DFT results

With r2SCAN+rVV10, we obtain for Ba6AsP3 (space group R3) a highest phonon frequency of 243 cm-1, a highest longitudinal phonon frequency at gamma of 243 cm-1, a mean phonon frequency of 112 cm-1, a Debye temperature of the mean phonon frequency of 215 K, a widest phonon gap of 22 cm-1 and a zero point energy of 20.8 meV/atom.

Calculations on Eu2PdH4 (space group Pnma) with r2SCAN meta-GGA yield a rms displacement along one axis at 298 K (Eu) of 0.103 Å, a rms displacement along one axis at 298 K (Pd) of 0.103 Å and a rms displacement along one axis at 298 K (H) of 0.197 Å.

With r2SCAN+rVV10, we obtain for P63/mmc C(0001) on R3c LiTaO3(11-20) (remark: this method failed a lab check: work of separation) a work of separation of 0.29 J/m².

Calculations on GaCsSe2 (space group C2/c) (at 2 GPa) with HSE06 hybrid DFT yield a calculated smallest direct gap of 3.766 eV.